Task: estimate the HSE06 result for LiMg2Ta3O10 (Amm2, no. 38).
Answer: computed smallest direct gap 4.92 eV, mass per unit volume 6.45 g/cm3 and decomposition energy ΔE_d (compound minus competing phases) 14 meV/atom

Q: What does HSE06 give for TiSn3S8 (R-3m, no. 166)?
A: The computed band gap E_g is 1.32 eV.

Q: What does r2SCAN give for CuFeF6 (P2/c, no. 13)?
A: The mass per unit volume is 4.03 g/cm3 and the E_coh per atom is 3.88 eV/atom.

Task: estimate the r2SCAN result for Pd3Sb (I4/mmm).
Answer: mass per unit volume 11.26 g/cm3, decomposition energy ΔE_d (compound minus competing phases) 46 meV/atom, E_coh per atom 4.09 eV/atom and density of states at the Fermi energy 0.26 per eV per atom

Task: estimate the r2SCAN result for K2MnIO6 (I4/mmm, no. 139).
Answer: mass per unit volume 4.80 g/cm3 and E_coh per atom 3.60 eV/atom

Task: estimate the r2SCAN result for Sc2HfAl2C3O2 (R3m).
Answer: atomic volume 11.8 A^3/atom

Q: What does LDA give for SrFI (P4/nmm)?
A: The computed E_g^dir is 4.137 eV.

Q: What does optB88-vdW give for a sheet of Ti3SnS8 (P-3m1) (2 layers)?
A: The energy of cleavage is 0.44 J/m².